Simulation summary

| Crystal | Symmetry | Case | Method | Remark | Result |
|---|---|---|---|---|---|
| silver copper oxide (AgCuO2) | C2/m | point defect v(Cu) | HSE06 | - | (1-/1+) thermodynamic transition level above the valence band edge 0.67 eV; (1-/1+) thermodynamic transition level below the conduction band edge 0.22 eV |
| hafnium zirconium nitride (Hf4Zr3N8) | C2/m | - | r²SCAN | - | wavelength of the reflectance dip 490 nm; reflectivity at the dip 4 % |
| Sr-Ag-Ga-Sn compound Sr2Ag4Ga3Sn | P-4m2 | - | r²SCAN | - | Re ε_r at 633 nm wavelength -14; imaginary part of the dielectric function at 633 nm 13 |
| erbium nickel germanide (ErNiGe3) | Cmmm | - | r²SCAN | - | bulk modulus B_0 109 GPa |
| Pt-Zn compound PtZn8 | I4/mmm | - | r²SCAN | - | unscreened Drude plasma frequency ħω_p 7.80 eV; lowest bare plasma energy over all polarisations 7.38 eV; lowest plasmon energy 13.16 eV; negative of the ratio of the real to the imaginary part of the permittivity at 633 nm 1.2; opaque-surface solar absorptance α_sol 21 %; daylight transmittance of a 10 nm film 18 % |
| Sc2Pd2Al3 | C2/m | - | r²SCAN | - | shortest Pd–Al distance 2.52 Å; shortest Sc–Pd distance 2.75 Å |
| Ni3Os gate on a-ZrO2 | - | - | r²SCAN | a learned potential made the glass; this method failed a lab check: effective work function on HfO₂ | effective workfunction Φ_eff 4.393 eV |
| Ca-Pt-Pd-Pb compound Ca2PtPdPb4 | Amm2 | - | vdW-DF-C09 | doubtful: it includes the strain energy of another functional's geometry | formation enthalpy -0.50 eV per atom |
| SiSe2 (silicon(IV) selenide) | P21/c | point defect N(Se), atomic position 4e: 0.49, 0.19, 0.73 | r²SCAN+rVV10 with HSE06 band edges | further charges may be stable | N_unpaired (q = 0) 1; N_unpaired (q = -1) 0.00 |
| Mg-Ir-Zn compound Mg2Ir2Zn3 | C2/m | - | r²SCAN | - | spectral extent of optical hyperbolicity 0.00 eV; mean imaginary part of the interband dielectric function from 800 to 2500 nm 39 |
| Sc2InN | R-3m | - | r²SCAN | - | Re ε_r at 633 nm wavelength 3.4; imaginary part of the dielectric function at 633 nm 13 |
| Ni-Ru-Al compound Ni5RuAl6 | Cmmm | - | r²SCAN | - | unscreened Drude plasma frequency ħω_p 5.01 eV; lowest bare plasma energy over all polarisations 4.64 eV; lowest plasmon energy 19.75 eV; negative of the ratio of the real to the imaginary part of the permittivity at 633 nm 0.11; opaque-surface solar absorptance α_sol 39 %; daylight transmittance of a 10 nm film 38 % |
| Zn5SSe2Te2 | Cm | neutral point defect Te(i), supercell size: 30 atoms, reference: pure elements | AM05 | doubtful: it includes the strain energy of another functional's geometry | defect formation enthalpy ΔH_f 2.37 eV |
| Sr-Ca-Ni-Co compound Sr2Ca2NiCo3 | Pm | SL with (m, n) = (2, 2) | PBEsol | - | average volume per atom 22.9 Å³ per atom |
| CmBr3 | Cmcm | - | r²SCAN+rVV10 | - | hole effective mass along c 0.42 m_0; hole effective mass along b 2.9 m_0; hole effective mass along [100] 4.6 m_0 |
| Ru-Ni-Al-In compound Ru4Ni2AlIn5 | I4/mmm | - | PBEsol | - | calculated energy gap 0.00 eV |
| barium zinc bismuth arsenide (BaZnBiAs) | I4/mmm | - | r²SCAN+rVV10 | - | bulk modulus B_0 47 GPa |
| actinium cadmium osmium oxide (Ac2CdOsO8) | P-1 | - | r²SCAN | - | V_zz(Cd) -31.5 ×10²¹ V/m²; EFG asymmetry parameter η at the Cd site 0.79; V_zz(Ac) -20.4 ×10²¹ V/m²; EFG asymmetry parameter η at the Ac site 0.84 |
| zirconium chromium phosphide (ZrCrP) | Pnma | - | r²SCAN | - | n(Zr 4d) per atom summed over filled states 3.3; centre of gravity of the occupied Zr 4d states with respect to the Fermi energy -2.72 eV; n(Cr 3d) per atom summed over filled states 5.1; centre of gravity of the occupied Cr 3d states with respect to the Fermi energy -2.31 eV; n(P 3p) per atom summed over filled states 3.8; centre of gravity of the occupied P 3p states with respect to the Fermi energy -4.77 eV |
| MnTe (manganese monotelluride) | Cmc21 | under uniaxial strain of +2.4% in the [100] direction | PBEsol+SOC | - | net spin moment 0.00 Bohr magnetons per atom |
| CoAl(BO3)2 | R32 | - | DD-r²SCANH | - | calculated energy gap 4.90 eV |
| Nd5NSe4 | P-1 | (-121) surface | r²SCAN | - | vacuum work function 2.46 eV |
| Sr2In2Sn | C2/m | - | r²SCAN | - | d_NN(In–In) 2.80 Å; shortest In–Sn distance 2.86 Å; shortest Sr–Sn distance 3.41 Å; shortest Sr–In distance 3.45 Å |
| CsAt2 | I4/mmm | - | r²SCAN+rVV10 | - | E above hull 33 meV atom⁻¹; crystallographic density D_x 5.54 g/cm³; formation energy per atom including spin-orbit coupling -0.979 eV per atom |